MS2 gives NiSiP2 (space group P-4m2) (-1% biaxial strain in the (001) plane) a theoretical E$_{gap}$ of 0.00 eV.
linear response in r2SCAN predicts that Y3Pd4 (space group R-3) has an e-ph coupling parameter λ from the r²SCAN meta-GGA of 0.23.
DFT-r2SCAN gives NaGaP (sodium gallium phosphide) (space group C2/m, No. 12) an electron effective mass along b of 0.15 m₀, an effective electron mass at 2° to the a direction of 0.22 m₀ and an effective electron mass at 2° to the ab-plane normal of 0.50 m₀.
DFT-r2SCAN predicts that Zr6MnBi2 (space group P-62m) has a 4d-projected local density of states at the Fermi level per eV per zirconium atom of 0.67, a 3d-projected local density of states at the Fermi level per eV per manganese atom of 0.45, a 6s-projected local density of states at the Fermi level per eV per bismuth atom of 0.004 and a 6p-projected local density of states at the Fermi level per eV per bismuth atom of 0.061.
r2SCAN+rVV10 gives amorphous Zr55Si36Ta9 oxide (remark: a learned potential made the glass; this method failed its lab check; its conductivities tend to be low) a diffuson thermal conductivity (Allen-Feldman) at room temperature of 0.788 W m⁻¹ K⁻¹ and a D$_{th}$ at room temperature of 0.363 mm²/s.
DFT (LDA) gives O-site S (S$_{O}$) in Al$_{2}$CO (space group I$\bar{4}$2d, No. 122) (substitution level 1/8) (remark: doubtful: it includes the strain energy of another functional's geometry) a substitution energy E$_{sub}$ of 4.38 eV.
DFT-r2SCAN gives Sc$_{2}$WRuC$_{3}$ (scandium tungsten ruthenium carbide) (space group Cm, No. 8) an elastic shear modulus of 107 GPa, a tensile modulus of 267 GPa, a Poisson's ratio σ of 0.26, a mass density of 7.57 g cm⁻³, a bulk modulus of elasticity of 174 GPa and a universal anisotropy index A^U of 0.48.
DFT-r2SCAN predicts that GdO$_{8}$Se$_{2}$V (space group P2$_{1}$/m, No. 11) has a conduction-band effective mass of 2.70 m₀.
DFT-r2SCAN gives Zr3TiN (space group P21/m) (remark: the crystal is unstable) an energy released on reaction with solid magnesium of 0.48 eV per Mg atom.
DFT-r2SCAN predicts that ordered Hf$_{0.5}$Ti$_{0.5}$Ir$_{3}$ (space group P4/mmm, No. 123) has a formation energy of -0.81 eV/atom.
DFT-HSE06 predicts that a native O interstitial (O$_{i}$) in glassy HfSiNO (atomic ratio Hf:Si:N:O = 18.2:18.2:18.2:45.5) (arithmetic mean over sites) (remark: this method missed its lab check in oxides; a learned potential made the glass) has a vertical transition level (+1 → 0) relative to the valence band maximum of 2.67 eV, a vertical charge transition level below the CBM, charge +1 to 0 of 1.67 eV, a vertical transition level (-1 → -2) relative to the valence band maximum of 3.08 eV and a vertical charge transition level below the CBM, charge -1 to -2 of 1.19 eV.
DFT-r2SCAN gives BaCaMg2Ni (space group P4/mmm) a mean Bader charge on barium atoms of 0.83 e, a mean Bader charge on calcium atoms of 1.12 e, a mean Bader charge on magnesium atoms of 0.86 e and a mean Bader charge on nickel atoms of -3.66 e.
DFT-PBEsol gives GeMg$_{2}$O$_{6}$Ti (space group C2/m, No. 12) an incompressibility of 174 GPa.
DFT-PBEsol gives β-SiZr (+3% equibiaxial strain in (010)) a lowest q = 0 optical phonon frequency ν$_{opt}$ (minus sign if imaginary) of 140.8 cm⁻¹.
r2SCAN with HSE06 band edges predicts that the interface between AlSn and amorphous HfO$_{2}$ (remark: a learned potential made the glass; doubtful) has a Φ$_{Bp}$ of 4.287 eV.
r2SCAN+rVV10 with HSE06 band edges gives interstitial H in HgCdTe2 (space group P3m1) (in the growth that favours it most) a defect formation energy ΔH$_{D}$,q (q = +1, E$_{F}$ = E$_{V}$) of 1.07 eV, a defect formation energy ΔH$_{D}$,q (q = 0, E$_{F}$ = E$_{V}$) of 1.68 eV and a defect formation energy ΔH$_{D}$,q (q = -1, E$_{F}$ = E$_{V}$) of 2.87 eV.